Calculated properties

At the HSE06 hybrid DFT level, PbI₂O₆ [Pbcn, no. 60] shows a calculated energy band gap of 3.79 eV.

According to r2SCAN meta-GGA, Pd₁₂MnZr₃ [P4/mmm, no. 123] has a second-order elastic constant C11 of 259 GPa, a second-order elastic constant C12 of 138 GPa, a second-order elastic constant C13 of 136 GPa, a second-order elastic constant C33 of 253 GPa, a second-order elastic constant C44 of 101 GPa and a second-order elastic constant C66 of 100 GPa.